[DFT-PBEsol] half-Heusler MgPtSb: cell volume (Z = 4) = 247.1 Å³
[DFT-PBEsol] Pb2TiSnO6 (I4mm, tetragonal): cell volume V (20 atoms) = 258.7 Å³
[DFT-PBEsol] InAlBi2 (P3m1, trigonal): volume of the unit cell = 139.5 Å³, number of formula units Z = 1
[r2SCAN-L] HfTiZr6Pd4 (I4mm, tetragonal): cell volume = 470.6 Å³, number of formula units Z = 2
[r2SCAN+D3(BJ)] Sn3Se4Te2 (P3m1): conventional cell volume (9 atoms) = 254.8 Å³
[PET-OMAD-S+D3(BJ) (machine-learned potential)] Sc2InAlN4 (P4mm): unit-cell volume (8 atoms) = 85.30 Å³, volume per atom = 10.66 Å³
[DFT-r2SCAN] Nb5IrRh4 (P4/mmm, tetragonal): volume of the conventional unit cell (10 atoms) = 156.7 Å³, volume per atom = 15.67 Å³
[DFT-r2SCAN] FeHf2ZrN5 (Cmcm, orthorhombic): volume of the unit cell = 410.0 Å³, number of formula units Z = 4
[vdW-DF-cx] RuNiAl2 (Cmmm, orthorhombic): unit cell volume = 201.2 Å³, number of atoms in the cell = 16, volume per atom = 12.57 Å³
[PET-MAD-S 1.6+D3(BJ) (machine-learned potential)] Sr3Au2Zn2As4 (C2/m, monoclinic): unit cell volume (22 atoms) = 515.7 Å³, volume per atom = 23.44 Å³
[DFT-PBEsol] SrAg5Cd (I-4m2, tetragonal): unit cell volume (14 atoms) = 281.4 Å³
[DFT-HSE06] Rh (rhodium) (I4/mmm, tetragonal): volume of the unit cell = 27.67 Å³, number of atoms in the cell = 2